{"formula": "WMnFe4", "sg": "F-43m", "xc": "r²SCAN", "energy above the convex hull [meV/atom]": 81, "cohesive energy [eV per atom]": 4.90, "total DOS at the Fermi energy [per eV per atom]": 0.60, "bare Sommerfeld coefficient [mJ/(mol K²)]": 8.52, "ρ [g/cm³]": 10.14, "DFT+SOC formation energy [eV per atom]": 0.087}
{"formula": "RuCoNiCu₂Al₅", "sg": "Amm2, orthorhombic", "xc": "PBEsol+DMFT", "Sommerfeld coefficient γ [mJ/(mol K²)]": 10.30}
{"formula": "glassy indium-germanium-antimony-tellurium (15 at.% In, 23 at.% Ge, 24 at.% Sb and 38 at.% Te)", "xc": "r²SCAN+rVV10", "remark": "a learned potential made the glass", "phonon contribution to the entropy at room temperature [k_B per atom]": 5.65, "ZPVE [meV/atom]": 19.6}
{"formula": "BaGa₂Al", "sg": "Pnma, orthorhombic", "xc": "r²SCAN", "energy above the convex hull [meV/atom]": 26, "cohesive energy [eV per atom]": 3.29, "total DOS at the Fermi energy [per eV per atom]": 0.38, "bare Sommerfeld coefficient [mJ/(mol K²)]": 3.56, "ρ [g/cm³]": 5.07}